r²SCAN run on BBi3N (P2), spin-unpolarized finished: crystal density = 8.29 g cm⁻³, E_coh per atom = 4.08 eV/atom, electronic density of states at the Fermi level N(E_F) = 0.05 per eV per atom
r²SCAN+rVV10 run on NaSiO2(OH) (P2_1) finished: crystal density = 2.43 g cm⁻³, decomposition energy ΔE_d (compound minus competing phases) = 15 meV/atom, E_coh per atom = 5.13 eV/atom
r²SCAN run on Ca2Ni5B4 (C2/m) finished: crystal density = 5.28 g cm⁻³, E_coh per atom = 5.10 eV/atom, electronic density of states at the Fermi level N(E_F) = 0.39 per eV per atom
r²SCAN run on NH4FeCl3 (Cm) finished: crystal density = 2.35 g cm⁻³, decomposition energy ΔE_d (compound minus competing phases) = 6 meV/atom, E_coh per atom = 3.34 eV/atom
r²SCAN run on UPd2Ge2 (I4/mmm) finished: crystal density = 10.69 g cm⁻³, decomposition energy ΔE_d (compound minus competing phases) = -36 meV/atom, E_coh per atom = 4.88 eV/atom, electronic density of states at the Fermi level N(E_F) = 0.66 per eV per atom
r²SCAN+rVV10 run on TlHgCl2 (I4/mmm) finished: crystal density = 7.02 g cm⁻³, decomposition energy ΔE_d (compound minus competing phases) = 55 meV/atom, E_coh per atom = 2.35 eV/atom
r²SCAN+rVV10 run on Mn4P2S (I-4m2) finished: crystal density = 3.94 g cm⁻³, decomposition energy ΔE_d (compound minus competing phases) = 69 meV/atom, E_coh per atom = 4.10 eV/atom
r²SCAN run on BaSc2Si3O10 (P2_1/m) finished: crystal density = 3.93 g cm⁻³, decomposition energy ΔE_d (compound minus competing phases) = -7 meV/atom, E_coh per atom = 6.67 eV/atom
r²SCAN run on Ca(ClO4)2 (I-4m2) finished: crystal density = 2.65 g cm⁻³, decomposition energy ΔE_d (compound minus competing phases) = 103 meV/atom, E_coh per atom = 3.16 eV/atom [experimental value: Ca(ClO4)2 (Pbca): density = 2.65 g/cm³ (298 K)]
r²SCAN+rVV10 run on CsPd2Br6Cl3 (P-6m2) finished: crystal density = 3.56 g cm⁻³, E_coh per atom = 2.50 eV/atom
r²SCAN run on Li2Mg2S3 (P6_3/mmc) finished: crystal density = 2.28 g cm⁻³, decomposition energy ΔE_d (compound minus competing phases) = 34 meV/atom, E_coh per atom = 3.78 eV/atom
r²SCAN run on Ta4WC3 (P6_3/mmc) finished: crystal density = 15.23 g cm⁻³, decomposition energy ΔE_d (compound minus competing phases) = 156 meV/atom, E_coh per atom = 8.30 eV/atom, electronic density of states at the Fermi level N(E_F) = 0.31 per eV per atom
GGA-PBE run on MnF3 (Fd-3m) finished: crystal density = 2.63 g cm⁻³, decomposition energy ΔE_d (compound minus competing phases) = 23 meV/atom, E_coh per atom = 4.27 eV/atom, electronic density of states at the Fermi level N(E_F) = 0.24 per eV per atom [experimental value: MnF3 (C2/c): cohesive energy = 4.12 eV per atom (heats of formation); MnF3 (triclinic, distorted rhombohedral, P-1): density = 3.66 g/cm³ (powder, X-ray diffraction)]
optB88-vdW run on RbNaSn2P2 (P-6m2) finished: crystal density = 3.91 g cm⁻³
r²SCAN run on OsBe3 (I4/mmm) finished: crystal density = 9.54 g cm⁻³, E_coh per atom = 5.20 eV/atom
r²SCAN run on Li2AuGa2 (R-3m) finished: crystal density = 7.87 g cm⁻³, decomposition energy ΔE_d (compound minus competing phases) = 17 meV/atom, E_coh per atom = 2.90 eV/atom, electronic density of states at the Fermi level N(E_F) = 0.18 per eV per atom